First-principles data

| Crystal | Space group | Theory | Remark | Result |
|---|---|---|---|---|
| SrSiF6 | R-3m, #166 | r2SCAN+rVV10 | - | volume of the unit cell (hexagonal axes, 24 atoms) 274.3 Å³ |
| B3 ZnO | - | r2SCAN | - | volume of the unit cell 94.10 Å³; number of formula units Z 4; volume per atom 11.76 Å³ |
| BeZnO2 | I-42d | r2SCAN | - | volume of the unit cell 144.2 Å³; number of atoms in the cell 16 |
| Ag4V2O7 | Pbca, #61 | LDA | it relaxed far from the starting structure | volume of the unit cell 2648 Å³; number of formula units Z 16 |